DFT results

Formula	Symmetry	Theory	Result
La4ZrP5	No. 79	r2SCAN+rVV10	unscreened plasma energy of free electrons 2.84 eV; least unscreened plasma energy over polarisations 2.78 eV; lowest plasmon 0.90 eV; width of clear window above plasmon 0.00 eV; sunlight absorbed by an opaque piece 63 %; daylight through a 10 nm film 39 %
CdZnSe2	P4/mmm	N12	volume 20.7 Å³ per atom